HfMoCN [No. 160] was studied in PBEsol, where its unit cell volume (hexagonal axes) equals 130.4 Å³ and its number of atoms in the cell equals 12.